At the DFT-r2SCAN level, spinel MgTm2Se4 (remark: 4f levels left out) shows a r2SCAN+rVV10 band gap at room temperature of 1.71 eV.